First-principles data

Within DFT (PBEsol), Sc2As in P-62m is found to have a cell volume V (Z = 3) of 173.7 Å³.

Within DFT (r2SCAN), HfTiMoCu in Imm2 is found to have a volume of the unit cell (8 atoms) of 129.3 Å³.

Ag3PTe4 in Pmn21 was studied in hybrid DFT (HSE06), where its unit cell volume (Z = 2) equals 490.1 Å³.

In5N2P2As in R3m was studied in DFT (PBEsol), where its cell volume (hexagonal axes, Z = 3) equals 648.0 Å³.

Within DFT (r2SCAN), Gd2Mg2O5 in P-3m1 is found to have a unit cell volume of 117.5 Å³ and a number of formula units Z of 1.

Ca3PdGe3 in Cmcm was studied in DFT (r2SCAN), where its conventional cell volume equals 628.9 Å³ and its number of formula units Z equals 4.

Within r2SCAN+U, CdNi7Ge12O32 in Cm is found to have a cell volume V of 1081 Å³, a number of atoms in the cell of 104 and a volume per atom of 10.39 Å³.

Within DFT (PBEsol), Rh3Se8 in R-3 is found to have a conventional cell volume (hexagonal axes) of 628.6 Å³ and a number of formula units Z of 3.